Calculated properties

[Stillinger-Weber (force field)] Cd2Hg4S3Se3 [P3m1]: volume of the conventional unit cell = 317.2 Å³, number of formula units Z = 1
[OFR2] intermetallic CaAg2La [Fm-3m]: unit cell volume = 406.8 Å³, number of atoms in the cell = 16
[r²SCAN] CuBSeS [Pna2_1]: unit cell volume = 246.7 Å³, number of formula units Z = 4
[r²SCAN] Cd2STe [R3m]: unit cell volume (hexagonal axes) = 1087 Å³, number of formula units Z = 9, volume per atom = 30.19 Å³
[PBE0] ErPt3 [Pm-3m]: volume of the conventional unit cell = 66.92 Å³, number of atoms in the cell = 4, volume per atom = 16.73 Å³
[r²SCAN] manganese iron nitride MnFe4N5 [Imm2]: volume of the unit cell (20 atoms) = 217.6 Å³
[r²SCAN] SiO2 [P4122]: unit cell volume (Z = 4) = 171.2 Å³
[PBE0] 1T-vanadium diselenide: unit cell volume (3 atoms) = 71.43 Å³
[r²SCAN] Ba4Nb2WO12 [R-3m]: conventional cell volume (hexagonal axes, 57 atoms) = 822.5 Å³
[SevenNet-l3i5 (machine-learned potential)] calcium iridium rhodium oxide CaIrRhO6 [P-31m]: unit cell volume (Z = 2) = 236.0 Å³, volume per atom = 13.11 Å³
[r2SCAN+rVV10] bismuth magnesium scandium selenide BiMgScSe4 [P2/m]: unit cell volume (Z = 1) = 171.2 Å³
[r²SCAN] hafnium nickel silicide HfNi2Si4 [Cmcm]: unit-cell volume (28 atoms) = 383.9 Å³
[PET-OMat-S (machine-learned potential)] potassium aluminum selenide KAlSe2 [C2/c]: unit-cell volume (Z = 4) = 503.2 Å³
[PET-OMat-S (machine-learned potential)] intermetallic BaIn [Pm-3m]: conventional cell volume (Z = 1) = 78.48 Å³
[SevenNet-0 (machine-learned potential)] CsGeSbI6 [P312]: cell volume = 473.7 Å³, number of atoms in the cell = 9
[HSE06] sodium silver iodide Na4AgI5 [R-3m]: cell volume (hexagonal axes) = 990.7 Å³, number of formula units Z = 3
[r²SCAN] titanium tungsten niobium silicide TiW2NbSi4 [Pmm2]: conventional cell volume (Z = 1) = 119.4 Å³
[r2SCAN+rVV10] strontium zinc tin nitride Sr4Zn2Sn3N8 [P-3m1]: cell volume V = 238.0 Å³, number of formula units Z = 1
[r²SCAN] YHS [P-6m2]: unit cell volume = 45.54 Å³, number of formula units Z = 1, volume per atom = 15.18 Å³
[optPBE-vdW] intermetallic Sr4Sc4In3Ga [I4mm]: cell volume = 755.2 Å³, number of formula units Z = 2
[r2SCAN+SOC] HfTa2CN2 [Immm]: unit cell volume (12 atoms) = 134.2 Å³
[r²SCAN] CoAg3C6N6 [P-31m] (remark: doubtful: two programs disagree under PBEsol): volume of the conventional unit cell = 280.4 Å³, number of formula units Z = 1
[r2SCAN+rVV10] Tl2InGaTe4 [I-42m]: cell volume V = 508.2 Å³, number of formula units Z = 2
[mBEEF] Y3PdMg2 [P4/mmm]: unit cell volume = 151.7 Å³, number of atoms in the cell = 6